DFT results

ScFe2GeC [Cmcm] | r²SCAN | magnetic moment per formula unit: 0.00 μB
tetragonal Ba4Ca3Mg13Ni4 [P4/m, #83] | PBE | net moment: 0.00 μB/formula unit
Nd3Er4Pt3 [P63mc] | r²SCAN (remark: 4f moments left out) | total magnetic moment per formula unit: 2.29 μB
cubic Nb4Ti4Ru4Al3Ga [P-43m, #215] | revTPSS (remark: another spin order may be lower) | total magnetization per formula unit: 7.24 μ_B
tetragonal Cu4GaAsO8 [I-4m2, #119] | AM05 (remark: another spin order may be lower) | magnetic moment: 2.99 μB per formula unit
monoclinic Mn2Fe3Ni2 [C2/m, #12] | SCAN+rVV10 (remark: not the ground state) | total magnetic moment: 14.99 μB per formula unit
Ba4Co3F14 [P-62m] | r²SCAN (remark: another spin order may be lower) | total spin moment: 3.00 μB/formula unit
orthorhombic YThPt2 [Amm2, #38] | r²SCAN | total magnetization per formula unit: 0.00 μ_B
Cs2PtTe3 [P21/m] | r2SCAN+rVV10 | net moment per formula unit: 0.00 μB
monoclinic Sc2Ru3Si4 [C2/c, #15] | r²SCAN | total spin moment: 0.00 μB/formula unit
tetragonal MgCdGe2P4 [I-4, #82] | r²SCAN | net moment per formula unit: 0.00 μB
cubic TaRuCoGa [F-43m, #216] | PBEsol (remark: other calculations of this phase find no net moment) | total magnetic moment: 0.97 μB per formula unit
tetragonal KCu2Se2 [I4/mmm, #139] | r²SCAN | magnetic moment: 0.00 μB/formula unit
orthorhombic PrZn3 [Pnma, #62] | PBE (remark: 4f moments left out) | net magnetic moment: 0.00 μB/formula unit
rhombohedral MgSO3 [R-3, #148] | r²SCAN | net magnetic moment: 0.00 μB per formula unit
rhombohedral Au2Ti5N4 [R-3m, #166] | r²SCAN | total magnetic moment: 0.00 μB/formula unit
orthorhombic Ni3AlSn [Cmc21, #36] | r²SCAN | magnetic moment per formula unit: 0.00 μB
rhombohedral LiAcS2 [R-3m, #166] | r2SCAN+rVV10 | total magnetization per formula unit: 0.00 μ_B
L10 CoPd | r²SCAN | magnetic moment: 2.4 μB/formula unit
Cu2Sb-type MnAlGe [P4/nmm, #129] | r²SCAN | magnetic moment: 2.40 μB/formula unit
orthorhombic CaRhO3 [Cmcm, #63] | r²SCAN (remark: the magnetic order is undecided) | magnetic moment per formula unit: 1.0 μB
EuRuIrAs2 [P4/nmm] | r²SCAN | magnetic moment: 0.00 μB per formula unit
pseudobrookite Ga2TiO5 | HSEsol | net moment per formula unit: 0.00 μB
tetragonal RhNi4 [I4/mmm, #139] | TASK | total magnetization per formula unit: 3.89 μ_B
orthorhombic GeO [Pnma, #62] | vdW-DF3-opt2 | magnetic moment: 0.00 μB/formula unit
rhombohedral LiCr2VO6 [R3, #146] | r2SCAN+U | magnetic moment per formula unit: 6.0 μB
orthorhombic Fe5NiSnGe [Amm2, #38] | BLYP (remark: another spin order may be lower) | total spin moment: 11.86 μB/formula unit
cubic Sn(SeO3)2 [Pa-3, #205] | r2SCAN+rVV10 | net magnetic moment: 0.00 μB per formula unit
monoclinic BaNi2Ga2O7 [C2/c, #15] | PBE+U | magnetic moment: 0.00 μB per formula unit
hexagonal In2Mo4N3 [P-6m2, #187] | r²SCAN | net magnetic moment: 0.00 μB per formula unit
rhombohedral LiLaIn2I6 [R3, #146] | r2SCAN+rVV10 | magnetic moment: 0.00 μB per formula unit
tetragonal V5Ru4Co [P4/mmm, #123] | PBEsol (remark: another spin order may be lower) | total magnetic moment: 1.51 μB per formula unit